crystal  symmetry  system  theory  γ [mJ/(mol K²)]
VTiAs  No. 129  -  PBEsol+DMFT  6.261
Ir2RuSi2  No. 164  -  PBEsol+DMFT  7.465
PtNb  No. 221  -  PBEsol+DMFT  8.768
NiIrCrTa  No. 47  -  PBEsol+DMFT  12.912
IrCo7  Fm-3m  -  PBEsol+DMFT  103.28
Al2FeV3C2  No. 156  +1% equibiaxial strain in (0001)  PBEsol+DMFT  62.904
Ga2Pd9Hf  No. 123  same cell size and shape as HfPd9Sn2  PBEsol+DMFT  17.58
Mo2LaSi2C  No. 123  -  PBEsol+DMFT  8.034